Simulation summary

When Cs₃(HPO₄)(H₂PO₄) (space group Cm, monoclinic) is calculated with DFT-HSE06, the calculated energy gap is 6.55 eV. We ran B3LYP on PbCd₂ZnSe₄ (space group Cm, monoclinic) (+1.6% biaxial (010) strain at constant perpendicular cell length) and found that its calculated energy gap is 1.25 eV.